Simulation summary

Calculations on trigonal WZrN (space group P3m1, no. 156) with r2SCAN yield a frequency of the lowest Γ-point optical mode (negative values denote imaginary frequencies) of 124.3 1/cm, a phonon resistivity ρph perpendicular to c at T = 300 K of 27.38 uOhm cm, a ρc (phonon-limited, 300 K) of 19.97 uOhm cm, a total EPC strength λ of 0.554 and an electron MFP at 300 K of 5.578 nm.

Calculations on rhombohedral TiCoO3 (space group R3c, no. 161) with r2SCAN yield a computed bandgap of 1.24 eV. In experiments on TiCoO3 (R-3), the band gap is 2.2 eV.

Calculations on Li2SmErTe4 (space group R-3m) with optB86b-vdW yield an average volume per atom of 28.4 Å³/atom.

With r2SCAN+U, we obtain for rhombohedral NiBeF6 (space group R-3, no. 148) a ΔHf of -2.14 eV/atom.

Calculations on tetragonal Ti2CeSi2C (space group P4/mmm, no. 123) with r2SCAN yield a ΔHf of -0.83 eV/atom.

With r2SCAN, we obtain for hexagonal SnHf2P (space group P63/mmc, no. 194) a ΔHf of -0.89 eV/atom.

Calculations on KNiFeF6 (space group Pmmm) with r2SCAN+U yield a net magnetization of 0.00 μB per atom.

With r2SCAN, we obtain for hexagonal ZnBeZr (space group P63/mmc, no. 194) a theoretical density of 5.98 g/cm³, an energy relative to competing phases of 53 meV per atom, an E_coh of 3.91 eV/atom and a total DOS at the Fermi energy of 0.55 per eV per atom.

Calculations on rhombohedral HgCdSeTe (space group R3m, no. 160) with PET-OMAD-S (machine-learned potential) yield an average volume per atom of 31.4 Å³/atom.

Calculations on tetragonal Co2ZrB2 (space group I4/mmm, no. 139) with phonons alone in PBEsol, at 300 K yield an electron λ_mfp(300 K) of 12.0 nm.

With PBE, we obtain for hexagonal Zn2Pr (space group P6/mmm, no. 191) a theoretical density of 6.70 g/cm³, an energy relative to competing phases of 17 meV per atom and a total DOS at the Fermi energy of 1.25 per eV per atom.

With r2SCAN, we obtain for monoclinic ZnPb2TeO6 (space group C2/m, no. 12) a theoretical density of 9.07 g/cm³, an energy relative to competing phases of 33 meV per atom and an E_coh of 3.94 eV/atom.